{"formula": "OsGe2", "sg": "C2/m", "xc": "r²SCAN", "volume per atom [Å3/atom]": 16}
{"formula": "WMoIrCu", "sg": "Pmm2", "xc": "r²SCAN", "ΔHf [eV/atom]": 0.0}
{"formula": "La2Se2S", "sg": "P-3m1", "xc": "r²SCAN", "harmonic mean of the directional hole effective masses [mₑ]": 0.428}
{"formula": "NiAs-type ZrTe", "sg": "P63/mmc", "xc": "r²SCAN", "remark": "doubtful", "Fermi velocity averaged over the Fermi surface [10⁵ m/s]": 3.259, "Drude ħω_p (rms average over x, y and z) [eV]": 2.733, "intraband plasma frequency ωp (E ∥ c) [eV]": 2.795}
{"formula": "Sc2InYN4", "sg": "R-3m", "xc": "PET-OMAD-S (machine-learned potential)", "isotropic shear modulus μ (Hill approximation) [GPa]": 113.7, "E_VRH [GPa]": 280.9, "elastic constant C11 [GPa]": 345.4, "elastic constant C12 [GPa]": 102.0, "elastic constant C13 [GPa]": 87.87, "elastic constant C33 [GPa]": 348.0}
{"formula": "RaSrPbF6", "sg": "Imm2", "xc": "HSE06", "electronic dielectric constant": 2.43, "lowest optic-mode frequency ω_opt,min [1/cm]": 24, "highest phonon frequency [1/cm]": 345}
{"formula": "GaBP2", "sg": "P3m1", "case": "(0001) plane strained biaxially by +1%", "xc": "SevenNet-l3i5 (machine-learned potential)", "total energy per atom referenced to zero strain [meV atom⁻¹]": 1.738, "mean biaxial stress (tension positive) [GPa]": 1.711}
{"formula": "Ga2NP", "sg": "P-6m2", "xc": "r2SCAN+D3(BJ)", "volume per atom [Å3/atom]": 17}
{"formula": "BaZnS2", "sg": "P3_121", "xc": "r²SCAN", "theoretical density [g cm⁻³]": 4.09, "energy above the convex hull of competing phases [meV atom⁻¹]": 52, "cohesion energy [eV/atom]": 4.02}
{"formula": "Ca2Co3Ru3B4", "sg": "Imm2", "xc": "r²SCAN", "theoretical density [g cm⁻³]": 7.01, "cohesion energy [eV/atom]": 5.40, "DOS(EF) [per eV per atom]": 0.55}
{"formula": "Mg3SSeTe", "sg": "P3m1", "xc": "PET-OMat-S (machine-learned potential)", "ΔHf [eV/atom]": -1.1}
{"formula": "YbGa3", "sg": "P6_3/mmc", "xc": "r²SCAN", "net magnetic moment μ [μ_B/atom]": 0.0}
{"formula": "CuTaN2", "sg": "P21/m", "xc": "r²SCAN", "theoretical density [g cm⁻³]": 9.17, "cohesion energy [eV/atom]": 6.07}
{"formula": "NiFe2TiO6", "sg": "R3", "case": "transition: Curie", "xc": "r2SCAN+U fit to orders", "Curie–Weiss temperature ΘCW from exchange parameters fitted to magnetic orderings [K]": -152, "spin-wave bandwidth (total-energy mapping method) [meV]": 97}
{"formula": "K2SnH2S3", "sg": "Cm", "xc": "r2SCAN+rVV10", "net magnetic moment μ [μ_B/atom]": 0.0}
{"formula": "tetragonal BaO2", "sg": "I4/mmm", "case": "external pressure of 10 GPa", "xc": "GGA-PBEsol", "harmonic mean of the directional hole effective masses [mₑ]": 2.517}
{"formula": "B2AsSb", "sg": "R3m", "case": "external pressure of 2 GPa", "xc": "PET-OMat-S (machine-learned potential)", "average κL at 300 K [W/m·K]": 268.3, "κL perpendicular to c at 300 K [W/m·K]": 310.0, "phonon thermal conductivity along the c-axis at 300 K [W/m·K]": 185.0, "average κL at 300 K (isotopically pure) [W/m·K]": 330.5}
{"formula": "CsCdIn3P4", "sg": "Cm", "xc": "HSEsol", "net magnetic moment μ [μ_B/atom]": 0.0}
{"formula": "Sn3S13", "sg": "P21/m", "xc": "r2SCAN+rVV10", "volume per atom [Å3/atom]": 25}
{"formula": "LiMgInPb3", "sg": "C2", "xc": "r²SCAN", "net magnetic moment μ [μ_B/atom]": 0.0}
{"formula": "CuNiGa4S8", "sg": "P1", "xc": "r²SCAN", "largest atomic magnetic moment [Bohr magnetons]": 1.38, "E(lowest non-FM order) − E(FM) [meV per magnetic atom]": -23.5}
{"formula": "InCl", "sg": "Cmcm", "xc": "HSE06", "calculated minimum vertical gap between the valence and conduction bands [eV]": 1.57}
{"formula": "Mn2WO6", "sg": "P6322", "xc": "r2SCAN+rVV10", "net magnetic moment μ [μ_B/atom]": 0.2}
{"formula": "MoAl5", "sg": "P6_322", "xc": "LDA", "ΔHf [eV/atom]": -0.2}